Computed values

With r²SCAN, we obtain for Pd$_8$In$_2$P in Immm a ħω_p of 4.37 eV, an rms Fermi velocity ⟨v_F²⟩^(1/2) of 5.62 ×10⁵ m/s, a λ × ρ$_0$ of 15.2 ×10⁻¹⁶ Ω m², a minimum plasma frequency of 3.90 eV, a Drude plasma energy (maximum over directions) of 5.02 eV and a ρλ product along the best axis of 11.2 ×10⁻¹⁶ Ω m². With r²SCAN, we obtain for Hf$_3$Ti$_3$In$_2$ in Pmmm a ħω_p of 2.58 eV, an rms Fermi velocity ⟨v_F²⟩^(1/2) of 2.74 ×10⁵ m/s, a λ × ρ$_0$ of 21.5 ×10⁻¹⁶ Ω m², a minimum plasma frequency of 2.46 eV, a Drude plasma energy (maximum over directions) of 2.78 eV and a ρλ product along the best axis of 18.6 ×10⁻¹⁶ Ω m².